Sc3NiC4 (Immm), (001) surface, no spin | r2SCAN meta-GGA | work function Φ 1.94 eV
LaYGa₂(110) surface (P4/mmm), 10.2 Å thick film | optPBE-vdW | work function Φ 3.30 eV
Zr₃N₂(101̄0) surface (R3̄c) | DFT (PBEsol) | work function Φ 3.31 eV
Zr₂MnRh(110) surface (P4/mmm), 6.8 Å thick film | DFT (PBEsol) | work function Φ 4.08 eV
LiCaSn(112̄0) surface (P6̄m2), 4.9 Å thick film | DFT (PBEsol) | work function Φ 3.05 eV
Tm₃MgIr₄(112̄0) surface (R3̄m) | r2SCAN meta-GGA | work function Φ 4.01 eV
RhAg8 (I4/mmm), (110) surface, 12.0 Å film | r2SCAN meta-GGA | work function Φ 4.24 eV
MoRu₄Al₃(100) surface (I4/mmm), 4.2 Å thick film | HISS | work function Φ 4.70 eV
CaCo3O6 (Cmcm), (310) surface | r2SCAN meta-GGA | work function Φ 5.91 eV
VMo₄(001) surface (C2/m), 5.3 Å thick film | r2SCAN+SOC | work function Φ 3.78 eV
LiSnTe₂(241̄) surface (C2/c) | r2SCAN meta-GGA | work function Φ 4.80 eV
Ti3Sn (Pm-3m), (100) surface, ending in 2 Ti over TiSn | r2SCAN meta-GGA | work function Φ 4.04 eV